When holes in Pt2CdZn (P4/mmm) is calculated with r2SCAN + spin-orbit coupling (remark: The undoped crystal's own electrons and holes change the coefficient by 10 μV/K or more up to 10²¹ per cm³ at 300 K, up to 10²¹ at 600 K and up to 10²¹ at 900 K, and the second set's often at heavier doping and lower temperature too. Those values hang on the overlap, and on giving electrons and holes the same relaxation time), the maximum power factor divided by relaxation time at 300 K is 0.026 ×10¹⁰ W/(m K² s), the maximum power factor divided by relaxation time at 600 K is 0.032 ×10¹⁰ W/(m K² s) and the maximum power factor divided by relaxation time at 900 K is 0.010 ×10¹⁰ W/(m K² s).
We ran r2SCAN + spin-orbit coupling on negative charge carriers (e⁻) in Ca₃Ga₃TaSi₂O₁₄ (P321) and found that its maximum power factor per unit relaxation time (PF/τ) for Seebeck magnitudes ≥ 100 μV/K at 300 K is 5.2 ×10¹⁰ W/(m K² s).
When electrons in MgSeO4 (Pnma) is calculated with HSE06 + spin-orbit coupling, the maximum power factor divided by relaxation time at 300 K is 3.0 ×10¹⁰ W/(m K² s), the maximum power factor divided by relaxation time at 600 K is 8.2 ×10¹⁰ W/(m K² s) and the maximum power factor divided by relaxation time at 900 K is 15 ×10¹⁰ W/(m K² s).
We ran HSE06 + spin-orbit coupling on hole transport in antifluorite Na₂Te and found that its maximum power factor divided by relaxation time at 300 K is 12 ×10¹⁰ W/(m K² s), its maximum power factor divided by relaxation time at 600 K is 34 ×10¹⁰ W/(m K² s) and its maximum power factor divided by relaxation time at 900 K is 51 ×10¹⁰ W/(m K² s).
When electrons in MgS (F-43m) is calculated with r2SCAN + spin-orbit coupling, the maximum power factor per unit relaxation time (PF/τ) for Seebeck magnitudes ≥ 100 μV/K at 300 K is 2.8 ×10¹⁰ W/(m K² s) and the maximum power factor per unit relaxation time (PF/τ) for Seebeck magnitudes ≥ 100 μV/K at 600 K is 26 ×10¹⁰ W/(m K² s).
We ran r2SCAN + spin-orbit coupling on hole transport in MgZnSn₂As₄ (I4̄) (remark: The undoped crystal's own electrons and holes change the coefficient by 10 μV/K or more up to 10¹⁹ per cm³ at 900 K, and the second set's often at heavier doping and lower temperature too. Those values hang on the gap, and on giving electrons and holes the same relaxation time. r2SCAN usually makes a gap too narrow. HSE06 gives these bands a gap of 0.93 eV) and found that its maximum power factor per unit relaxation time (PF/τ) for Seebeck magnitudes ≥ 100 μV/K at 300 K is 6.8 ×10¹⁰ W/(m K² s) and its maximum power factor per unit relaxation time (PF/τ) for Seebeck magnitudes ≥ 100 μV/K at 600 K is 30 ×10¹⁰ W/(m K² s).
When negative charge carriers (e⁻) in ordered MgTe₀.₇₅Se₀.₂₅ (R3m) is calculated with r2SCAN + spin-orbit coupling, the maximum power factor divided by relaxation time at 600 K is 11 ×10¹⁰ W/(m K² s) and the maximum power factor divided by relaxation time at 900 K is 24 ×10¹⁰ W/(m K² s).
When negative charge carriers (e⁻) in Bi₂S₃ (R3̄m) is calculated with HSE06 + spin-orbit coupling, the maximum power factor divided by relaxation time at 300 K is 2.8 ×10¹⁰ W/(m K² s), the maximum power factor divided by relaxation time at 600 K is 8.2 ×10¹⁰ W/(m K² s) and the maximum power factor divided by relaxation time at 900 K is 13 ×10¹⁰ W/(m K² s).
When negative charge carriers (e⁻) in AgCuZrTe₃ (C2/m) is calculated with HSE06 + spin-orbit coupling, the maximum power factor divided by relaxation time at 300 K is 12 ×10¹⁰ W/(m K² s), the maximum power factor divided by relaxation time at 600 K is 20 ×10¹⁰ W/(m K² s) and the maximum power factor divided by relaxation time at 900 K is 27 ×10¹⁰ W/(m K² s).
When negative charge carriers (e⁻) in hexagonal GeSb₂Te₄ is calculated with r2SCAN + spin-orbit coupling (remark: The undoped crystal's own electrons and holes change the coefficient by 10 μV/K or more up to 10¹⁸ per cm³ at 300 K, up to 10¹⁹ at 600 K and up to 10²⁰ at 900 K, and the second set's often at heavier doping and lower temperature too. Those values, of which some even have their sign reversed, hang on the gap, and on giving electrons and holes the same relaxation time. r2SCAN usually makes a gap too narrow. HSE06 gives these bands a gap of 0.21 eV), the maximum power factor per unit relaxation time (PF/τ) for Seebeck magnitudes ≥ 100 μV/K at 300 K is 4.3 ×10¹⁰ W/(m K² s).
When hole transport in ZnSiAsP (I2₁2₁2₁) is calculated with r2SCAN + spin-orbit coupling, the maximum power factor per unit relaxation time (PF/τ) for Seebeck magnitudes ≥ 100 μV/K at 300 K is 11 ×10¹⁰ W/(m K² s).
We ran r2SCAN + spin-orbit coupling on hole transport in CsMo₃S₃ (P6₃/m) (remark: The undoped crystal's own electrons and holes change the coefficient by 10 μV/K or more up to 10²⁰ per cm³ at 300 K, up to 10²⁰ at 600 K and up to 10²⁰ at 900 K, and the second set's often at heavier doping and lower temperature too. Those values, of which some even have their sign reversed, hang on the gap, and on giving electrons and holes the same relaxation time. r2SCAN usually makes a gap too narrow. HSE06 gives these bands a gap of 0.02 eV) and found that its maximum power factor divided by relaxation time at 600 K is 1.2 ×10¹⁰ W/(m K² s) and its maximum power factor divided by relaxation time at 900 K is 0.26 ×10¹⁰ W/(m K² s).
When hole transport in La₂SiO₄(CO₃) (P1̄) is calculated with HSE06 + spin-orbit coupling, the maximum power factor divided by relaxation time at 300 K is 7.1 ×10¹⁰ W/(m K² s), the maximum power factor divided by relaxation time at 600 K is 11 ×10¹⁰ W/(m K² s) and the maximum power factor divided by relaxation time at 900 K is 12 ×10¹⁰ W/(m K² s).
We ran r2SCAN + spin-orbit coupling on hole transport in Li₄Ta₃NbO₁₂ (R3) and found that its maximum power factor divided by relaxation time at 300 K is 19 ×10¹⁰ W/(m K² s), its maximum power factor divided by relaxation time at 600 K is 28 ×10¹⁰ W/(m K² s) and its maximum power factor divided by relaxation time at 900 K is 31 ×10¹⁰ W/(m K² s).
When hole transport in CuP₃O₈ (C2/m) is calculated with HSE06 + spin-orbit coupling (remark: The holes are so heavy that they may hop rather than move in bands, which the calculation assumes), the maximum power factor divided by relaxation time at 300 K is 6.5 ×10¹⁰ W/(m K² s), the maximum power factor divided by relaxation time at 600 K is 4.9 ×10¹⁰ W/(m K² s) and the maximum power factor divided by relaxation time at 900 K is 3.7 ×10¹⁰ W/(m K² s).
When hole transport in cubic perovskite CsCdCl₃ is calculated with r2SCAN + spin-orbit coupling, the maximum power factor divided by relaxation time at 300 K is 26 ×10¹⁰ W/(m K² s), the maximum power factor divided by relaxation time at 600 K is 45 ×10¹⁰ W/(m K² s) and the maximum power factor divided by relaxation time at 900 K is 68 ×10¹⁰ W/(m K² s).